Computed values

| Formula | Symmetry | Theory | Result |
|---|---|---|---|
| Cl7MoTl3 | Cm | r2SCAN+U+rVV10 | field gradient Vzz (Mo) -13.4 ×10²¹ V/m²; field gradient's asymmetry (Mo) 0.10; quadrupole coupling size (Mo) 7.10 MHz; highest NQR line (Mo) 2.13 MHz |
| B4Ir3Rh2Y2 | Fmmm | r2SCAN | field gradient Vzz (Y) 7.52 ×10²¹ V/m²; field gradient's asymmetry (Y) 0.61; field gradient Vzz (Rh) -3.68 ×10²¹ V/m²; field gradient Vzz (B) 1.08 ×10²¹ V/m²; field gradient's asymmetry (B) 0.78 |
| La2NiRhSn4 | Amm2 | r2SCAN | field gradient Vzz (Ni) -1.42 ×10²¹ V/m²; field gradient's asymmetry (Ni) 0.07; quadrupole coupling size (Ni) 5.56 MHz; highest NQR line (Ni) 2.78 MHz; field gradient Vzz (Rh) -0.94 ×10²¹ V/m²; field gradient's asymmetry (Rh) 0.06 |
| Ge2RhSr | Cmcm | r2SCAN | field gradient Vzz (Sr) 1.95 ×10²¹ V/m²; field gradient's asymmetry (Sr) 0.14; quadrupole coupling size (Sr) 14.4 MHz; highest NQR line (Sr) 2.39 MHz; field gradient Vzz (Rh) 3.22 ×10²¹ V/m²; field gradient's asymmetry (Rh) 0.80 |
| IrNiTa | Cmcm | r2SCAN | field gradient Vzz (Ta) 15.1 ×10²¹ V/m²; field gradient's asymmetry (Ta) 0.20; quadrupole coupling size (Ta) 1154 MHz; highest NQR line (Ta) 246 MHz; field gradient Vzz (Ni) 2.02 ×10²¹ V/m²; field gradient's asymmetry (Ni) 0.62 |
| Au4Ca3Y | Im-3m | r2SCAN | field gradient Vzz (Ca) -0.64 ×10²¹ V/m²; field gradient's asymmetry (Ca) 0.00; quadrupole coupling size (Ca) 0.633 MHz; highest NQR line (Ca) 0.136 MHz; field gradient Vzz (Y) 0.00 ×10²¹ V/m² |
| Te6Tl3U2Y | C2/m | r2SCAN+rVV10 | field gradient Vzz (Y) -0.45 ×10²¹ V/m²; field gradient's asymmetry (Y) 0.80 |
| AlLiOS | Pmc2_1 | r2SCAN | field gradient Vzz (S) -5.08 ×10²¹ V/m²; field gradient's asymmetry (S) 0.62; quadrupole coupling size (S) 8.52 MHz; highest NQR line (S) 4.52 MHz |
| BiIn5Mg6 | Immm | r2SCAN | field gradient Vzz (Bi) -23.5 ×10²¹ V/m²; field gradient's asymmetry (Bi) 0.24; quadrupole coupling size (Bi) 240 MHz; highest NQR line (Bi) 39.8 MHz |
| InO2Sn | R-3m | r2SCAN | field gradient Vzz (O) 0.49 ×10²¹ V/m²; field gradient's asymmetry (O) 0.00; quadrupole coupling size (O) 0.304 MHz; highest NQR line (O) 0.091 MHz |
| InIr2RhSn2Y3 | Amm2 | r2SCAN | field gradient Vzz (Sn) -2.98 ×10²¹ V/m²; field gradient's asymmetry (Sn) 0.85 |
| Ir2La6PtRh | R3 | r2SCAN | field gradient Vzz (Rh) -4.12 ×10²¹ V/m²; field gradient's asymmetry (Rh) 0.00 |
| C14H8Cl2N2O2 | P21/c | r2SCAN+rVV10 | field gradient Vzz (O) -14.0 ×10²¹ V/m²; field gradient's asymmetry (O) 0.23; quadrupole coupling size (O) 8.67 MHz; highest NQR line (O) 2.58 MHz; field gradient Vzz (N) -10.9 ×10²¹ V/m²; field gradient's asymmetry (N) 0.36 |
| manganese selenate | Pmn2_1 | r2SCAN+U | field gradient Vzz (Mn) 3.03 ×10²¹ V/m²; field gradient's asymmetry (Mn) 0.70; quadrupole coupling size (Mn) 24.2 MHz; highest NQR line (Mn) 6.73 MHz; field gradient Vzz (Se) -4.22 ×10²¹ V/m²; field gradient's asymmetry (Se) 0.04 |
| C5H17N2NaO11P2 | P-1 | r2SCAN+rVV10 | field gradient Vzz (Na) 0.54 ×10²¹ V/m²; field gradient's asymmetry (Na) 0.42; quadrupole coupling size (Na) 1.36 MHz; highest NQR line (Na) 0.698 MHz |
| AuCsF6K | Cm | r2SCAN | field gradient Vzz (Cs) -1.70 ×10²¹ V/m²; field gradient's asymmetry (Cs) 0.30; quadrupole coupling size (Cs) 0.141 MHz; highest NQR line (Cs) 0.030 MHz; field gradient Vzz (K) 0.51 ×10²¹ V/m²; field gradient's asymmetry (K) 0.92 |